{"compound": "Ca2PdZn", "space_group": "P4/mmm, tetragonal", "method": "DFT-r2SCAN", "bare plasma frequency ω_pl [eV]": 5.82, "Fermi velocity v_F (rms) [×10⁵ m/s]": 6.82, "interconnect figure of merit ρλ [×10⁻¹⁶ Ω m²]": 10.8, "minimum plasma frequency [eV]": 4.85, "maximum plasma energy ħω_p [eV]": 6.26, "ρλ product along the best axis [×10⁻¹⁶ Ω m²]": 9.87}
{"compound": "GeLaNi2P", "space_group": "I4mm, tetragonal", "method": "DFT-r2SCAN", "unscreened Drude plasma energy [eV]": 4.45, "minimum principal-axis bare plasma energy ħω_p,min [eV]": 3.91, "lowest volume plasmon energy E_p [eV]": 15.86, "total solar absorptance of an opaque surface [%]": 48, "visible transmittance T_vis at a film thickness of 10 nm [%]": 33, "spectral width of the indefinite-permittivity range [eV]": 0.00}
{"compound": "Rb3Dy3HfS8", "space_group": "R-3m", "method": "DFT-HSE06", "remark": "4f levels left out", "theoretical electronic band gap [eV]": 2.84}
{"compound": "Sr2CuGa3", "space_group": "Fmmm", "method": "DFT-r2SCAN", "principal component of the electric field gradient at the copper site [×10²¹ V/m²]": 7.89, "EFG asymmetry (Cu)": 0.02, "magnitude of the Cu quadrupole coupling constant [MHz]": 42.0, "highest Cu NQR frequency [MHz]": 21.0}
{"compound": "hexagonal diamond Sn", "space_group": "P63/mmc", "method": "vdW-DF2", "lowest zone-center optical phonon frequency (negative if imaginary) [1/cm]": 26.49}
{"compound": "CoInO6Te", "space_group": "P312, trigonal", "method": "r²SCAN+U", "magnitude of the In quadrupole coupling constant [MHz]": 51.0, "highest In NQR frequency [MHz]": 8.50, "principal component of the electric field gradient at the tellurium site [×10²¹ V/m²]": 4.41, "EFG asymmetry (Te)": 0.00, "principal component of the electric field gradient at the oxygen site [×10²¹ V/m²]": -12.4, "EFG asymmetry (O)": 0.51}
{"compound": "Cu6Zn6Al", "space_group": "I4/mmm", "system": "(001) surface", "method": "DFT-r2SCAN", "surface energy σ [J/m²]": 1.19}
{"compound": "C24H24FeN6O2Se2", "space_group": "P-1", "method": "r²SCAN+rVV10", "principal component of the electric field gradient at the selenium site [×10²¹ V/m²]": 54.7, "EFG asymmetry (Se)": 0.05}
{"compound": "BaMgS3Sr", "space_group": "Pnma, orthorhombic", "system": "temperature: 600 K", "method": "r²SCAN+rVV10", "a-axis lattice thermal conductivity [W m-1 K-1]": 1.1, "lattice thermal conductivity along the b axis [W m-1 K-1]": 1.6, "phonon thermal conductivity parallel to c [W m-1 K-1]": 0.95}
{"compound": "GaNV3", "space_group": "Cmcm, orthorhombic", "method": "DFT-r2SCAN", "V/N [A^3/atom]": 11.8}
{"compound": "BaCF", "space_group": "C2/m, monoclinic", "system": "(001)-plane biaxial strain: +2.4%", "method": "r²SCAN+D3(BJ)-ATM", "energy relative to the unstrained structure [meV/atom]": 5.699, "mean in-plane stress σ_∥ (positive = tensile) [GPa]": 1.734}
{"compound": "Ag2In", "space_group": "Pnma, orthorhombic", "system": "(001)-oriented surface, 13.2 Å thick film", "method": "DFT-HSE06", "density of electronic states g(E) within roughly 0.2 eV on either side of the Fermi level [states/eV per atom]": 0.331}
{"compound": "BaGa2Pd2", "space_group": "I4/mmm, tetragonal", "method": "DFT-r2SCAN", "partial DOS of Ba 5d states at E_F per eV and Ba atom": 0.50, "partial DOS of Pd 4d states at E_F per eV and Pd atom": 0.25, "partial DOS of Ga 4s states at E_F per eV and Ga atom": 0.088, "partial DOS of Ga 4p states at E_F per eV and Ga atom": 0.62}
{"compound": "Pb5S2Se3", "space_group": "R-3m, rhombohedral", "method": "DFT-PBEsol", "V/N [A^3/atom]": 27.3}
{"compound": "Sr2LaAl2NbO9", "space_group": "P-3m1", "method": "DFT-HSE06", "theoretical direct gap E_g^dir [eV]": 4.69, "crystal density [g/cm^3]": 5.86, "decomposition energy (negative if stable) [meV/atom]": 23}
{"compound": "Ba2O5Y2", "space_group": "P4/mmm, tetragonal", "system": "p-type conduction", "method": "HSE06 + SOC", "300 K Seebeck coefficient when doped to 1e+18 carriers per cubic centimeter [μV/K]": 584, "300 K Seebeck coefficient when doped to 1e+19 carriers per cubic centimeter [μV/K]": 386, "300 K Seebeck coefficient when doped to 1e+20 carriers per cubic centimeter [μV/K]": 190, "300 K Seebeck coefficient when doped to 1e+21 carriers per cubic centimeter [μV/K]": 77}
{"compound": "HfMn2O8W", "space_group": "Cmmm, orthorhombic", "method": "DFT-HSE06", "theoretical direct gap E_g^dir [eV]": 2.68, "theoretical band-gap energy (incl. SOC) [eV]": 2.67}
{"compound": "antiperovskite CLa3Pb", "method": "r²SCAN, quasi-harmonic to first order", "mean linear thermal expansion coefficient at 300 K from r2SCAN [ppm/K]": 7.4, "mean α_L (r²SCAN, 300–1000 K) [ppm/K]": 7.7, "thermodynamic Gruneisen parameter γ_th at T = 300 K from the r2SCAN meta-GGA": 1.00, "r2SCAN thermal pressure coefficient at 300 K [MPa/K]": 1.40}
{"compound": "orthorhombic strontium zirconate (001) deposited on LiAlGe(110)", "method": "r²SCAN+rVV10", "work of separation (WoS) [J/m²]": 1.82, "minimum interfacial distance [Å]": 1.85, "interface dipole potential [eV]": -1.72}
{"compound": "N3Sr2V", "space_group": "Cmce, orthorhombic", "method": "DFT-r2SCAN", "hydrostatic bulk modulus [GPa]": 92.1}
{"compound": "BeHgSe2", "space_group": "I-42d, tetragonal", "method": "PBEsol, with HSE06's band energies", "percentage of n-type resistivity due to acoustic-phonon scattering, rounded to the nearest 5% [%]": 0.00, "electron momentum relaxation time [fs]": 40, "electron mobility along the highest-mobility axis (full matrix elements) [cm²/Vs]": 470, "thermopower magnitude at an electron density of 10¹⁸ cm⁻³ from the same model [μV/K]": 250, "DOS effective mass m*_d of electrons with HSE06 band energies [m_e]": 0.16, "in-plane (basal) mobility of electrons in a uniaxial crystal [cm²/Vs]": 470}
{"compound": "As3In7P2Sb2", "space_group": "R3m, rhombohedral", "system": "under uniaxial strain of -0.75% in the [1-100] direction", "method": "DFT-HSE06", "theoretical electronic band gap [eV]": 0.00}
{"compound": "SrPbF6", "space_group": "R-3", "system": "+6.75% shear strain between [1-100] and [11-20]", "method": "HSE06+BSE", "exciton binding energy (lowest direct state) [eV]": 3.305, "energy of the lowest optically active exciton [eV]": 3.401, "index of refraction n at a wavelength of 589 nm accounting for electron-hole attraction": 1.530}
{"compound": "CuGaOS", "space_group": "P21/c, monoclinic", "system": "electron carriers", "method": "r²SCAN + SOC", "remark": "The undoped crystal's own electrons and holes change the coefficient by 10 μV/K or more up to 10¹⁸ per cm³ at 600 K and up to 10¹⁹ at 900 K, and the second set's often at heavier doping and lower temperature too. Those values hang on the gap, and on giving electrons and holes the same relaxation time. r2SCAN usually makes a gap too narrow. HSE06 gives these bands a gap of 1.33 eV", "600 K Seebeck coefficient when doped to 1e+18 carriers per cubic centimeter [μV/K]": -288, "600 K Seebeck coefficient when doped to 1e+19 carriers per cubic centimeter [μV/K]": -186, "600 K Seebeck coefficient when doped to 1e+20 carriers per cubic centimeter [μV/K]": -65}